Computed values

## CuAl<sub>3</sub> (No. 221)
EAM (force field) results
mixing enthalpy (reference states: Cu and Al, both in space group Fm-3m): -120.1 meV atom⁻¹